Calculated properties

| Crystal | Space group | Theory | Result |
|---|---|---|---|
| InGaScAlO6 | Cm, #8 | GGA-PBE | conventional cell volume (20 atoms) 244.4 Å³; volume per atom 12.22 Å³ |
| SrCo3 | R-3m | HSE | conventional cell volume (hexagonal axes, Z = 3) 248.1 Å³ |
| CdMg2SeTe2 | P3m1, #156 | r²SCAN | conventional cell volume (Z = 1) 189.6 Å³ |
| ordered In0.25Al0.75P | Pmm2, #25 | GFN1-xTB (tight binding) | conventional cell volume (8 atoms) 181.4 Å³ |
| Al2GaN3 | Immm, #71 | r²SCAN | conventional cell volume (Z = 2) 103.6 Å³; volume per atom 8.631 Å³ |
| Mo2S3Se | P3m1 | LDA | conventional cell volume (6 atoms) 105.9 Å³; volume per atom 17.65 Å³ |
| YRhW3O12 | R-3 | r²SCAN | conventional cell volume (hexagonal axes, 102 atoms) 1989 Å³ |
| WReSe2Te2 | P3m1 | r2SCAN+D3(BJ) | conventional cell volume 138.0 Å³; number of atoms in the cell 6 |
| ScTe4 | P4/mcc | r2SCAN+rVV10 | conventional cell volume 311.9 Å³; number of atoms in the cell 10 |
| In3GeO6 | Ia-3, #206 | r2SCAN+rVV10 | conventional cell volume 993.6 Å³; number of atoms in the cell 80 |
| YSc5AlN7 | R3m, #160 | r²SCAN | conventional cell volume (hexagonal axes) 478.2 Å³; number of atoms in the cell 42 |
| SrCoNO2 | P4/mmm, #123 | GGA-PBEsol | conventional cell volume 54.59 Å³; number of formula units Z 1 |